| Compound | Symmetry | Theory | Result | observed |
|---|---|---|---|---|
| GaP (gallium monophosphide) | - | PBE+D4 | mean electronic relative permittivity 10.33; long-wavelength refractive index (mean over directions) 3.214; birefringence (extraordinary less ordinary index) 0.000 | electronic permittivity = 9.075 (single crystal), refractive index = 3.37 (sphalerite) |
| tetragonal Ho2AlGe2 | P4/mbm | PBEsol, quasi-harmonic to first order | mean linear thermal expansion at 300 K by PBEsol 14.4 10⁻⁶/K; mean linear thermal expansion from 300 to 1000 K by PBEsol 15.2 10⁻⁶/K; mean Grüneisen parameter at 300 K by PBEsol 1.86; thermal pressure coefficient at 300 K by PBEsol 3.66 MPa/K | - |